DFT results

BaTiN2 (P4/nmm), (001) surface
functional: RPBE
E_ads(N) from RPBE: 0.89 eV